First-principles data

According to r²SCAN, BaZn(CN2)2 (space group Pbca) (remark: without LO-TO splitting) has a maximum zone-center phonon frequency (no LO-TO splitting) of 2120 cm^-1. At the r²SCAN level, SrFeN (space group Cmcm) shows a shear elastic modulus of 24 GPa and an elastic modulus of 64 GPa. According to r²SCAN, Rb4OsO4 (space group I4/m) has an asymptotic Curie temperature of -18 K. According to r²SCAN, Mg2RhAl (space group P4mm) has a number of electrons in occupied 4d states per Rh atom of 8.7, a DOS-weighted average of E − EF over occupied Rh 4d states of -2.91 eV, a number of electrons in occupied 3p states per Al atom of 2.6 and a DOS-weighted average of E − EF over occupied Al 3p states of -3.58 eV. At the r²SCAN level, RaSrAm2O6 (space group P21/m) shows a ΔEf of -3.03 eV/atom. According to HSE, Li3Au3HF5 (space group Cm) (remark: doubtful: the cell and its end members may not have kept one structure) has a ΔE_mix vs. R-3m LiAuH2 and R-3m LiAuF2 of -52.32 meV atom⁻¹. According to AMSET without the carriers' screening of phonons (r2SCAN's bands fitted to HSE06's, with spin-orbit coupling), hexagonal tripotassium antimonide has a polar optical phonon (POP) fraction of intrinsic electron scattering at 600 K of 99 %, an AMSET n-type PF_best/PF_worst at 600 K and the optimal doping for the best axis of 1.4, a maximum n-type power factor along the best axis at 600 K (AMSET) of 3.0 μW/(cm K²), an n-type electrical conductivity from AMSET at a carrier density of 10¹⁹ cm⁻³ and T = 600 K of 64 S/cm and a μn from AMSET at 600 K and 10¹⁹ electrons/cm³ of 40 cm² V⁻¹ s⁻¹. At the r²SCAN level, CaCuF4 (space group Pnc2) shows an electron DOS mass mde of 2.8 mₑ, a Nc at 300 K of 1.2e+20 cm^-3, an energy distance to the next-lowest conduction band with the same spin orientation of 0.21 eV, an energy separation to the opposite-spin conduction band minimum of 3.59 eV, a hole eff. mass of 4.4 mₑ and a DOS effective mass m*_DOS (holes) of 5.0 mₑ. According to r²SCAN, Ni3Rh2B2 (space group C2/m) has a shear elastic modulus of 80.5 GPa, an elastic modulus of 218 GPa, a Poisson's coefficient ν of 0.36, a ρ_calc of 9.55 g/cc and a hydrostatic bulk modulus of 252 GPa. According to r²SCAN, the ScNiCu (110) surface (space group I4mm) (6.8 Å thick) has an avg. NN distance rNN of 2.504 Å, a z_max − z_min of the slab's atomic positions of 4.819 Å and a shortest interatomic distance d_min of 2.415 Å. At the r2SCAN with HSE06 band edges level, the Ni_Ti defect in titania(B) (space group C2/m) (lattice site 4i, frac. coords [0.1, 0, 0.21]) shows a zero-phonon line energy E_ZPL for capture of an electron by the defect with charge -1 of 2.29 eV, a relaxation energy E_rel (electron capture, initial charge -1) of 0.87 eV, an average phonon energy for electron capture in charge state -1 of 80 meV, a lower limit of the Huang-Rhys parameter for electron capture at q = -1 of 10.8, a classical electron capture barrier ΔEb (initial charge -1) of 0.58 eV and a PL band maximum ħω_max for radiative capture of a CBM electron in charge state -1 of 1.42 eV. At the r2SCAN with HSE06 band edges level, Gd on Li's site in LiBO2 (space group I-42d) shows a number of unpaired spins in the +2 charge state (4f electrons not counted) of 0.00, a number of unpaired spins in the 0 charge state (4f electrons not counted) of 0.00, a number of unpaired spins in the -1 charge state (4f electrons not counted) of 1, a number of unpaired spins in the -2 charge state (4f electrons not counted) of 0.00, a number of unpaired spins in the -3 charge state (4f electrons not counted) of 1 and a number of unpaired spins in the -4 charge state (4f electrons not counted) of 0.00. At the r2SCAN+rVV10 level, Sr2SnSb2 (space group P4/mbm) shows an intraband plasma frequency of 3.57 eV, an rms Fermi velocity ⟨v_F²⟩^(1/2) of 5.47 ×10⁵ m/s, a ρ·λ of 23.4 ×10⁻¹⁶ Ω m², a smallest principal plasma frequency of 3.41 eV, an ωp,max of 3.65 eV and a best-axis ρλ of 22.1 ×10⁻¹⁶ Ω m². According to r²SCAN, Ti3Pt4Sb4 (space group I-42m) has an energy above hull (E_hull) of 0.0 meV atom⁻¹, a cohesive energy Ec of 5.14 eV/atom, a ρ_calc of 9.98 g/cc and a formation energy E_f calculated with spin–orbit coupling (SOC) of -0.861 eV/atom. According to r2SCAN+SOC, hole-type charge carriers in Sb2TeSe2 (space group R3m) (remark: The undoped crystal's own electrons and holes change the coefficient by 10 μV/K or more up to 10¹⁹ per cm³ at 600 K and up to 10²⁰ at 900 K, and the second set's often at heavier doping and lower temperature too. Those values hang on the gap, and on giving electrons and holes the same relaxation time. r2SCAN usually makes a gap too narrow. HSE06 gives these bands a gap of 0.32 eV) has a maximum PF/τ at 300 K of 25 ×10¹⁰ W/(m K² s), a maximum PF/τ at 600 K of 57 ×10¹⁰ W/(m K² s) and a maximum PF/τ at 900 K of 90 ×10¹⁰ W/(m K² s). According to r²SCAN, KAgHF6 (space group P1) has a ΔEf of -1.63 eV/atom.